Computed values

Crystal & Symmetry & System & Functional & Remark & Result \\
\hline
Ti$_2$VO$_4$ & Fdd2 & - & r2SCAN+U and HSE06 & - & elastic constant (C11) 279 GPa; elastic constant (C12) 131 GPa; elastic constant (C13) 142 GPa; elastic constant (C22) 215 GPa; elastic constant (C23) 104 GPa; elastic constant (C33) 385 GPa \\
scheelite-type BaWO4 & I41/a & - & PBE0 & - & calculated band gap 6.99 eV \\
BiGaRuO$_6$ & P4$_2$nm & - & DFT (r2SCAN) & without LO-TO splitting & highest zone-center phonon 729 cm⁻¹ \\
MgPd7Sb2As2 & I4/mmm & - & DFT (r2SCAN) & - & unscreened plasma energy of free electrons 4.28 eV; least unscreened plasma energy over polarisations 3.28 eV; lowest plasmon 14.38 eV; plasmonic quality −ε1/ε2 at 633 nm 0.54; sunlight absorbed by an opaque piece 32 %; daylight through a 10 nm film 23 % \\
RuPtP & F-43m & (110) biaxial strain, ε = -0.5% & PET-OMAD-S (machine-learned potential) & - & volume 14.2 Å³ per atom \\
KCuZrCl6 & P-31c & - & r2SCAN+rVV10 & - & energy above hull 55 meV/atom; cohesive energy 3.95 eV/atom; density 2.77 g/cm³ \\
Ca(HSeO$_3$)$_2$·H$_2$O & P-1 & - & DFT (r2SCAN) & - & formation energy -1.35 eV per atom \\
wurtzite AlN & P63mc & B on Al's site next to Zr on Al's site & hybrid DFT (HSE06) & - & net spin moment (charge +2) 1 μB; net spin moment (charge +1) 0 μB; net spin moment (charge 0) 1 μB; net spin moment (charge -1) 2 μB \\
MgCd$_3$Te$_4$ & Amm2 & (010) facet, outermost layer Cd$_2$Te$_2$, subsurface MgCdTe$_2$, from the bulk band edges & r2SCAN+rVV10 & - & surface ionization energy 5.70 eV \\
MgZn$_2$CdSTe$_3$ & Pm & - & rMGGAC & - & hole mass (harmonic mean over directions) 0.391 m_e \\
Ti$_8$ZnSb$_2$ & C2/m & (001) facet, 12.7 Å slab & DFT-LDA & doubtful: it includes the strain energy of another functional's geometry & surface energy 1.69 J/m² \\
CsGaCrF$_6$ & Imma & - & hybrid DFT (HSE06) & - & calculated least direct gap 2.75 eV \\
Sn$_2$Ge$_3$STe$_4$ & C2/m & - & DFT (PBEsol) & - & volume 26.3 Å³ per atom \\
amorphous Hf$_{0.31}$Ti$_{0.28}$Al$_{0.23}$Y$_{0.18}$O$_{1.8}$ & - & - & r2SCAN+rVV10 & a learned potential made the glass & density 5.868 g/cm³; Young's modulus 138.339 GPa; mean coordination of the cations 5.762; mean bond length 2.049 Å; formation energy -3.529 eV/atom \\
WSeS & P-3m1 & holes & r2SCAN + spin-orbit coupling & The undoped crystal's own electrons and holes change the coefficient by 10 μV/K or more up to 10¹⁸ per cm³ at 600 K and up to 10¹⁹ at 900 K, and the second set's often at heavier doping and lower temperature too. Those values hang on the gap, and on giving electrons and holes the same relaxation time. r2SCAN usually makes a gap too narrow. HSE06 gives these bands a gap of 0.96 eV & Seebeck coefficient at 900 K (doping 1e+18 per cm³) 30 μV/K; Seebeck coefficient at 900 K (doping 1e+19 per cm³) 391 μV/K; Seebeck coefficient at 900 K (doping 1e+20 per cm³) 240 μV/K; Seebeck coefficient at 900 K (doping 1e+21 per cm³) 91 μV/K \\
zinc tungstate & C2/c & calculated at 300 K & r2SCAN+rVV10 & - & frequency below which heat is carried (50%) 54 cm-1; frequency below which heat is carried (90%) 190 cm-1 \\